1. Mg3OSe2 (space group Immm, orthorhombic): DFT-r2SCAN volume 16.6 Å³ per atom